Ba3CaSn2O8 [P-3m1, No. 164] was studied in GGA-PBEsol, where its wavenumber of the lowest-lying optical phonon at the Brillouin zone centre (negative if imaginary) equals -104.1 cm⁻¹. Within r²SCAN, BaPdCdGa [R3m, No. 160] is found to have a wavenumber of the lowest-lying optical phonon at the Brillouin zone centre (negative if imaginary) of 62.30 cm⁻¹. Within GGA-PBEsol, HgInNO [Pmc21, No. 26] is found to have a wavenumber of the lowest-lying optical phonon at the Brillouin zone centre (negative if imaginary) of 37.59 cm⁻¹. Cd5BeS3Te3 [Cm, No. 8] was studied in MACE-MPA-0 (machine-learned potential), where its wavenumber of the lowest-lying optical phonon at the Brillouin zone centre (negative if imaginary) equals 27.72 cm⁻¹. Be6S5O [P31m, No. 157] (biaxially strained by +1.6% in the (0001) plane, cell otherwise fixed) was studied in GGA-PBEsol, where its wavenumber of the lowest-lying optical phonon at the Brillouin zone centre (negative if imaginary) equals 171.6 cm⁻¹, its mean electronic dielectric constant ε_∞ equals 5.293, its directionally averaged long-wavelength refractive index equals 2.301 and its n_e − n_o equals 0.022. Ti3Nb3Pt2 [Pmm2] was studied in MACE-MPA-0 (machine-learned potential), where its wavenumber of the lowest-lying optical phonon at the Brillouin zone centre (negative if imaginary) equals 83.17 cm⁻¹. Within HSE, RhPdZnAl [P4mm, No. 99] ([110] axis strained by +3%, remaining dimensions unchanged) is found to have a wavenumber of the lowest-lying optical phonon at the Brillouin zone centre (negative if imaginary) of 106.3 cm⁻¹. BaCaIrAgN [Imma, No. 74] (under biaxial strain of -0.5% in the (001) plane) was studied in HSE, where its wavenumber of the lowest-lying optical phonon at the Brillouin zone centre (negative if imaginary) equals 15.75 cm⁻¹. Within HSE12s, MgCd2ZnSO3 [Pm, No. 6] (+0.8% strain applied along the [010] axis) is found to have a wavenumber of the lowest-lying optical phonon at the Brillouin zone centre (negative if imaginary) of 69.66 cm⁻¹. WRu2Ni [I4/mmm, No. 139] was studied in SevenNet-0 (machine-learned potential), where its wavenumber of the lowest-lying optical phonon at the Brillouin zone centre (negative if imaginary) equals 110.3 cm⁻¹. In2GaAlN4 [P3m1, No. 156] was studied in HSE, where its wavenumber of the lowest-lying optical phonon at the Brillouin zone centre (negative if imaginary) equals 71.78 cm⁻¹. SrSiP [P4/nmm, No. 129] was studied in MACE-MPA-0 (machine-learned potential), where its wavenumber of the lowest-lying optical phonon at the Brillouin zone centre (negative if imaginary) equals -88.07 cm⁻¹. ZnInF6 [R-3, No. 148] ([0001]–[1-100] shear strain: +3.6%) was studied in GGA-PBEsol, where its wavenumber of the lowest-lying optical phonon at the Brillouin zone centre (negative if imaginary) equals 90.18 cm⁻¹. Mg3AgGa2Al3 [P-62m, No. 189] was studied in SevenNet-0 (machine-learned potential), where its wavenumber of the lowest-lying optical phonon at the Brillouin zone centre (negative if imaginary) equals 65.56 cm⁻¹. RuPt2AgAl2 [P-4m2, No. 115] was studied in HSE, where its wavenumber of the lowest-lying optical phonon at the Brillouin zone centre (negative if imaginary) equals 85.67 cm⁻¹. CdAlSiN3 [P21] (-3% biaxial strain in the (100) plane) was studied in GGA-PBEsol, where its wavenumber of the lowest-lying optical phonon at the Brillouin zone centre (negative if imaginary) equals 114.5 cm⁻¹.